| Crystal | Symmetry | Functional | Result |
|---|---|---|---|
| Eu2P3O10 | Cm, monoclinic | r2SCAN meta-GGA | oxygen 2p occupation number per atom 4.8; EF-referenced center of mass of the occupied O 2p partial DOS -5.03 eV |
| La8Si5As | I-4, tetragonal | r2SCAN meta-GGA | arsenic 4s occupation number per atom 1.5; EF-referenced center of mass of the occupied As 4s partial DOS -10.57 eV; arsenic 4p occupation number per atom 3.8; EF-referenced center of mass of the occupied As 4p partial DOS -2.70 eV |